With a search for other structures (r2SCAN+U, from learned potentials' guesses), we obtain for Zn11Fe2O14 in R3m a ΔE from this crystal to the lowest-energy alternative found by structure search of 25 meV atom⁻¹.